DFT results

| Crystal | Space group | Theory | Result |
|---|---|---|---|
| NaTmSe2 | R-3m | SevenNet-l3i5 (machine-learned potential) | unit-cell volume (hexagonal axes) 305.9 Å³; number of formula units Z 3 |
| HfZrS2TeSe | Pm | CHGNet 0.3.0+D3(BJ) (machine-learned potential) | unit-cell volume 291.6 Å³; number of formula units Z 2 |
| Ba2ScSnO6 | P4/mmm | r2SCAN+D3(BJ)-ATM | unit-cell volume (Z = 1) 142.7 Å³ |
| MoAl3 | No. 123 | r2SCAN | unit-cell volume (Z = 1) 62.19 Å³; volume per atom 15.55 Å³ |
| LaY3 | No. 187 | PBEsol | unit-cell volume 128.6 Å³; number of atoms in the cell 4 |
| Ag2B | No. 164 | LDA | unit-cell volume (Z = 2) 78.82 Å³; volume per atom 13.14 Å³ |
| Ta4Al3Ru | No. 229 | PBEsol | unit-cell volume 256.4 Å³; number of atoms in the cell 16 |
| AgAlSeS | I212121 | LAK | unit-cell volume 381.9 Å³; number of formula units Z 4 |
| CuBTeSe | No. 9 | r2SCAN | unit-cell volume 307.4 Å³; number of atoms in the cell 16; volume per atom 19.21 Å³ |
| TaNiCu2 | Pmmn | r2SCAN | unit-cell volume (8 atoms) 101.7 Å³; volume per atom 12.71 Å³ |
| Sr2CrO3Cl | P4/nmm | r2SCAN+U | unit-cell volume 218.5 Å³; number of formula units Z 2; volume per atom 15.61 Å³ |
| beta-LiAl | Fd-3m | rSCAN | unit-cell volume 255.5 Å³; number of formula units Z 8; volume per atom 15.97 Å³ |
| HfMn | No. 221 | PBEsol | unit-cell volume 30.79 Å³; number of formula units Z 1 |
| SnHfSiGeO7 | No. 1 | r2SCAN | unit-cell volume 144.2 Å³; number of formula units Z 1 |
| SiGe | No. 187 | SCAN | unit-cell volume 84.46 Å³; number of formula units Z 2 |
| ThIrGe2 | Immm | r2SCAN | unit-cell volume (Z = 8) 640.6 Å³ |
| Zr2AuCu | No. 123 | AM05 | unit-cell volume (Z = 1) 72.32 Å³ |
| Lu6In5CrO18 | No. 8 | r2SCANh | unit-cell volume (60 atoms) 791.4 Å³ |
| MnCoAlSi | No. 216 | PBE | unit-cell volume 179.2 Å³; number of formula units Z 4 |
| InGa2Al3As6 | No. 8 | PET-OMat-S+D3(BJ) (machine-learned potential) | unit-cell volume 569.3 Å³; number of formula units Z 2; volume per atom 23.72 Å³ |
| CoMnO3 | No. 148 | LDA | unit-cell volume (hexagonal axes, 30 atoms) 263.1 Å³ |
| ScBiSbInO6 | No. 146 | SevenNet-0 (machine-learned potential) | unit-cell volume (hexagonal axes, Z = 3) 450.2 Å³ |
| Ba3Y4O9 | R3 | PBEsol | unit-cell volume (hexagonal axes, 48 atoms) 800.4 Å³ |
| ThTl3 | No. 221 | SevenNet-l3i5 (machine-learned potential) | unit-cell volume 113.4 Å³; number of atoms in the cell 4; volume per atom 28.34 Å³ |
| Pt5Sn | P-62m | LDA | unit-cell volume 93.40 Å³; number of formula units Z 1 |
| potassium hexabromohafnate | No. 12 | PET-MAD-S 1.6 (machine-learned potential) | unit-cell volume (18 atoms) 597.4 Å³; volume per atom 33.19 Å³ |
| ordered Mg0.25Cd0.5Hg0.25Te | No. 156 | TM | unit-cell volume 273.5 Å³; number of atoms in the cell 8 |
| SrScO | Cmcm | r2SCAN | unit-cell volume 1587 Å³; number of atoms in the cell 60; volume per atom 26.45 Å³ |
| ScAg2 | I4/mmm | PET-OMAD-S (machine-learned potential) | unit-cell volume (Z = 2) 107.9 Å³ |
| V6AlFeN2 | No. 38 | HSE06 | unit-cell volume (Z = 2) 222.8 Å³; volume per atom 11.14 Å³ |
| HgS | P6222 | PBE | unit-cell volume 143.5 Å³; number of atoms in the cell 6; volume per atom 23.92 Å³ |
| chalcopyrite BeSnP2 | - | PBEsol | unit-cell volume 312.3 Å³; number of formula units Z 4 |